| formula | symmetry | functional | result |
|---|---|---|---|
| TiMo | Cmmm | r²SCAN | unit cell volume (4 atoms) 63.24 Å³; volume per atom 15.81 Å³ |
| CsCl-type ammonium chloride | P-43m | SCAN | unit cell volume (6 atoms) 55.38 Å³; volume per atom 9.230 Å³ |